Q: What does r2SCAN+rVV10 give for KHgI₃ (potassium triiodomercurate(II)) (Pna2₁)?
A: The m_e* (DOS) is 0.50 m_e, the conduction-band effective DOS at room temperature is 8.7e+18 per cm³, the energy separation between the two lowest conduction bands is 0.16 eV, the effective mass of holes is 1.2 m_e, the effective hole mass for density of states calculations is 1.4 m_e and the effective DOS N_v (T = 300 K) is 4.3e+19 per cm³.

Q: What does r2SCAN+rVV10 give for C₉H₁₀N₄O₂S (P-1)?
A: The m_h at 11° to [001] is 1.7 m_e, the hole mass 19° off [11−1] is 7.6 m_e and the hole mass 10° off [1−10] is 12 m_e.